{"compound": "monoclinic Ag₅Sn", "space_group": "No. 5", "method": "r²SCAN", "shortest Ag–Ag bond length [Å]": 2.93, "nearest-neighbour bond length d(Ag–Sn) [Å]": 2.95}